Heat capacity at 300 K, by material and method

### PbCl2-type BaCl2
| source | value | notes |
|---|---|---|
| experiment | 75.3 J/(mol K) | heat capacity, C23, 298 K |
| PBEsol | 75.69 J/(K mol BaCl2) | calculated |

### β-Si3N4 (P63/m)
| source | value | notes |
|---|---|---|
| experiment | 100 J/(mol K) | heat capacity, β |
| experiment | 98 J/(mol K) | heat capacity, ceramic, hot-pressed, Si3N4 > 95% |
| r2SCAN | 91.7 J/(K mol Si3N4) | calculated |

### Ba3(AsO4)2 (R-3m)
| source | value | notes |
|---|---|---|
| experiment | 257.2 J/(mol K) | heat capacity, 298.15 K |
| experiment | 257.21 J/(mol K) | heat capacity, 298.15 K |
| r2SCAN | 261.3 J/(K mol Ba3(AsO4)2) | calculated |
| r2SCAN, quasi-harmonic to first order, at constant pressure, with the electrons' part, if any | 261.3 J/(K mol Ba3(AsO4)2) | calculated |

### C40 VSi2
| source | value | notes |
|---|---|---|
| experiment | 63.45 J/(mol K) | heat capacity, 298.15 K |
| experiment | 15.379 cal/(mol K) | heat capacity, 298 K |
| PBEsol | 63.9 J/(K mol VSi2) | calculated |
| a learned potential, quasi-harmonic to first order, at constant pressure, without any electrons' part, on a structure that the potential relaxed and DFT didn't | 63.3 J/(K mol VSi2) | calculated |
| PBEsol, quasi-harmonic to first order, at constant pressure, with the electrons' part, if any | 64.2 J/(K mol VSi2) | calculated |